- Sr5(AsO4)3F (space group P63/m): r²SCAN energy above hull 0.0 meV/atom, cohesive energy 5.17 eV/atom, density 4.51 g/cm³
- La2Ga4O9 (space group Pbam): r²SCAN energy above hull 93 meV/atom, cohesive energy 5.57 eV/atom, density 5.88 g/cm³